- Rb3PrBi2S6 in C2/m: r²SCAN+rVV10 nearest-neighbour Bi–S distance 2.85 angstrom, nearest-neighbour Pr–S distance 2.88 angstrom, nearest-neighbour Rb–S distance 3.29 angstrom
- ScLiP₂O₇ in P2₁: r²SCAN K/G 1.37, speed of sound (longitudinal) 6.51 km s⁻¹, shear wave velocity 3.96 km s⁻¹, Debye sound velocity vD 4.37 km s⁻¹, Debye temperature 560 K, minimum phonon thermal conductivity 1.5 W/m-K
- W₂FeYO₈ in P-1: r²SCAN+U and HSE06 total (electronic + ionic) dielectric constant 20.8
- Zn₃BaRb₂F₁₂ in R-3m: r²SCAN atomic volume 15.5 Å³ per atom
- SnHgSe in P3m1, free holes: HSE06+SOC 300 K Seebeck coefficient when doped to 1e+18 carriers per cubic centimeter -16 uV/K, 300 K Seebeck coefficient when doped to 1e+19 carriers per cubic centimeter -16 uV/K, 300 K Seebeck coefficient when doped to 1e+20 carriers per cubic centimeter -8 uV/K, 300 K Seebeck coefficient when doped to 1e+21 carriers per cubic centimeter 24 uV/K
- AgRh5Se8 in F-43m: r²SCAN DOS at the Fermi level 0.42 per eV per atom
- H3S2 in P1: r²SCAN+rVV10 electron effective mass along an axis tilted 22 degrees from [1−11] 0.29 m0, electron effective mass m* along a direction tilted 20° from the reciprocal axis a* 2.2 m0, electron effective mass along an axis tilted 9 degrees from [011] 5.7 m0
- Ba₂PdCmO₆ in Fm-3m: HSE06 calculated Eg (one spin channel) 3.67 eV
- Y₄SrS₅ in C2/m: r²SCAN ratio of absorption cross-section to particle volume for a small sphere suspended in water at wavelengths of 400 to 700 nm 55 μm²/μm³, ratio of absorption cross-section to particle volume for a small sphere suspended in water at wavelengths of 700 to 1350 nm 5.1 μm²/μm³
- (10-10) Zn₂Au₄LaMg surface in R-3m, 6.4 Å film: r²SCAN density of states within about 0.2 eV of the Fermi energy 0.450 states/eV per atom
- 3R-CuYO₂, neutral missing Y atom (v_Y), Y-rich: r²SCAN defect formation energy (no ionic relaxation) 12.95 eV, change in total magnetic moment 3 μ_B
- Pd₂Sr₃ in R-3: r²SCAN Pd 4d electron count per atom (filled states) 9.7, Pd 4d-band center vs. EF (occupied states) -2.63 eV
- ScMnY₂S₆ in P2₁/c, at 300 K: r²SCAN 3rd-order/2nd-order force ratio in percent for thermal displacements with classical statistics 18, 4ph percentage of the scattering rate of heat-carrying modes 13, percentage contribution of tunneling to thermal conductivity 16
- HfMnIn5 in P4/mmm: r²SCAN ωp 3.25 eV, rms electron group velocity at EF 5.02 ×10⁵ m/s, ρ0 × λ 25.4 ×10⁻¹⁶ Ω m², minimum unscreened plasma frequency 3.13 eV, maximum Drude plasma frequency 3.49 eV, product of bulk resistivity and mean free path (ρ0λ) along the optimal axis 23.0 ×10⁻¹⁶ Ω m²
- GaZnBa₂ in P2₁/m: r²SCAN elastic constant C46 1.9 GPa
- Ga₄Pd₄Mg₃ in Immm: r²SCAN ratio of absorption cross-section to particle volume for a small sphere suspended in water at wavelengths of 400 to 700 nm 20 μm²/μm³, ratio of absorption cross-section to particle volume for a small sphere suspended in water at wavelengths of 700 to 1350 nm 2.8 μm²/μm³
- a-TiTaPbSiOx (Ti:Ta:Pb:Si = 57:23:12:8): r²SCAN+rVV10 (remark: a learned potential made the glass) Cahill-Pohl minimum thermal conductivity at 300 K 0.93 W/m-K, high-T Cahill-Watson-Pohl minimum thermal conductivity 1.0 W/m-K, longitudinal acoustic (LA) sound velocity vLA 4.87 km s⁻¹, transverse acoustic velocity 2.61 km s⁻¹
- PtSiBi in C2/m: r²SCAN DOS at the Fermi level 0.30 per eV per atom
- ZrBaN₂ in P4/nmm, Al atom occupying a Zr lattice site (Al_Zr): r²SCAN with HSE06 band edges no. of unpaired e⁻ (charge +1) 0.00, no. of unpaired e⁻ (charge 0) 1, no. of unpaired e⁻ (charge -1) 0.00
- Ru₂Ni₄CoSi₄ in P3m1: PET-OMat-S (machine-learned potential) elastic tensor component C44 29.40 GPa, Poisson's ratio (Voigt–Reuss–Hill average) 0.403, longitudinal sound speed in the polycrystalline material 5.916 km s⁻¹, isotropic aggregate VS 2.382 km s⁻¹, ΘD (elastic) 348.8 K
- BiNaCs₂Cl₆ in Fm-3m: HSE06, corrected for spin-orbit coupling heat of formation -1.67 eV per atom
- Al₆MnSi₄O₁₉ in P2₁/m: r²SCAN+U nearest-neighbour Si–O distance 1.59 angstrom, nearest-neighbour Al–O distance 1.70 angstrom, nearest-neighbour Mn–O distance 1.79 angstrom
- Ga₂In₆P₂As₅Te in Cm, close pair: HSE06 calculated largest energy gap near the Fermi level 0.281 eV, calculated HOMO-LUMO gap 0.000 eV
- Ga₂Pd₉Cr in P4/mmm: r²SCAN magnitude of e²qQ/h at the Ga site 0.184 MHz, maximum gallium nuclear quadrupole resonance (NQR) frequency 0.092 MHz
- Ti₂Hf₂C₃N in R-3m, neutral missing Ti atom (v_Ti), 32-atom cell: GGA-PBEsol density of states within about 0.4 eV of the Fermi energy 0.227 states/eV per atom
- Au₃Pd₂ in Cmcm: r²SCAN bulk modulus B 164 GPa
- Al2Se3 in Imm2, at 300 K: r²SCAN+rVV10 median vg of heat-carrying phonons along the direction of lowest κ 1.5 km s⁻¹, median τph (heat carriers, lowest-κ direction) 27 ps
- amorphous Sn71Zn22Ga7 oxide: r²SCAN+rVV10 (remark: a learned potential made the glass) harmonic lattice specific heat CV at 100 K 0.169 J g⁻¹ K⁻¹, harmonic lattice specific heat CV at 150 K 0.250 J g⁻¹ K⁻¹, harmonic lattice specific heat CV at 200 K 0.313 J g⁻¹ K⁻¹, harmonic lattice specific heat CV at 250 K 0.360 J g⁻¹ K⁻¹, harmonic lattice specific heat CV at 300 K 0.395 J g⁻¹ K⁻¹, harmonic lattice specific heat CV at 400 K 0.440 J g⁻¹ K⁻¹
- Zn₂Ru₄ZrGe in P4/mmm: r²SCAN CIELAB lightness L* 72, a* 1, yellowness (b*) -3, CIE 1976 a,b chroma 3
- K2NaCuF6 in Fm-3m: r²SCAN+U atomic volume 13.7 Å³ per atom
- Ir₂RhSc₄ in R-3m: r²SCAN plasma energy ħω_p 3.7 eV, root-mean-square Fermi velocity 0.41 ×10⁶ m/s, electron–phonon coupling-weighted log-average phonon energy ħω_log 16 meV, Allen–Dynes root-mean-square phonon frequency ω2 21 meV, Eliashberg function moment 2∫ω α²F(ω) dω 120 meV², λ-weighted median phonon energy 17 meV
- AlRe₂Si₃ in P4mm: r²SCAN G 153 GPa, E-modulus 377 GPa